Computed values

CoTi (space group Pm-3m) was studied in PBEsol (remark: doubtful), where its volume of the conventional unit cell (Z = 1) equals 25.38 Å³.